First-principles data

Calculations on tin dioxide (P6222) with SevenNet-l3i5 (machine-learned potential) yield a cell volume of 212.5 Å³ and a number of formula units Z of 3. Calculations on GaCuPt2 (P4/mmm) with r²SCAN+rVV10 yield a cell volume of 55.20 Å³, a number of formula units Z of 1 and a volume per atom of 13.80 Å³. Calculations on Ga2ScZr6N3 (C2/m) with HSEsol yield a cell volume (24 atoms) of 392.3 Å³. With r²SCAN, we obtain for PrAsO3 (P21/m) a cell volume (Z = 2) of 138.2 Å³. Calculations on C15b Ni5Zr with optB88-vdW yield a cell volume of 299.8 Å³, a number of formula units Z of 4 and a volume per atom of 12.49 Å³. Calculations on Ni5Co2Fe5 (C2/m) with EAM (force field) yield a cell volume of 270.2 Å³ and a number of formula units Z of 2. With r²SCAN+SOC, we obtain for Pd4PtTa2 (C2/m) a cell volume (14 atoms) of 216.6 Å³. With GFN1-xTB (tight binding), we obtain for Al3GaInAs5 (Cm) a cell volume (20 atoms) of 455.1 Å³. Calculations on europium (Im-3m) with BLYP yield a cell volume (2 atoms) of 88.60 Å³. With r²SCAN, we obtain for Al2VLa (P-1) a cell volume of 1634 Å³, a number of atoms in the cell of 80 and a volume per atom of 20.43 Å³. Calculations on Sn2Ca4Te7Se (Pm) with HSE06 yield a cell volume of 448.0 Å³ and a number of atoms in the cell of 14. With r²SCAN, we obtain for Ba2NaO6At (Fm-3m) a cell volume of 611.7 Å³ and a number of atoms in the cell of 40. With r²SCAN, we obtain for Nb2NaO4 (Pbcm) a cell volume (28 atoms) of 360.9 Å³. Calculations on SrCu2O2 (I41/amd) with LDA+U yield a cell volume (Z = 4) of 274.6 Å³. Calculations on Ag2LaSi2 (I4/mmm) with r²SCAN+SOC yield a cell volume (10 atoms) of 197.6 Å³. Calculations on BeNaSb (P4/nmm) with HSE06 yield a cell volume of 127.6 Å³ and a number of formula units Z of 2. Calculations on IrMgSb (F-43m) with r²SCAN yield a cell volume (Z = 4) of 240.4 Å³. Calculations on Al2In5As5P2 (R3m) with r²SCAN yield a cell volume (hexagonal axes) of 1093 Å³, a number of formula units Z of 3 and a volume per atom of 26.03 Å³. With r²SCAN+U, we obtain for LiFeGeO4 (Pc) a cell volume (Z = 2) of 181.6 Å³. Calculations on Zr5C3N2 (R-3m) with r²SCAN yield a cell volume (hexagonal axes) of 380.7 Å³ and a number of formula units Z of 3. Calculations on zirconia (C2/m) with PBEsol yield a cell volume of 352.6 Å³, a number of formula units Z of 8 and a volume per atom of 14.69 Å³. With r²SCAN+rVV10, we obtain for FePt2Pd2Ni3 (P2/m) a cell volume of 105.8 Å³, a number of formula units Z of 1 and a volume per atom of 13.22 Å³. With r²SCAN+rVV10, we obtain for Cu3Rb3As2 (R-3m) a cell volume (hexagonal axes) of 631.9 Å³, a number of atoms in the cell of 24 and a volume per atom of 26.33 Å³. With r²SCAN+U, we obtain for manganese(II) bromide (R3m) a cell volume (hexagonal axes, 36 atoms) of 1022 Å³ and a volume per atom of 28.40 Å³.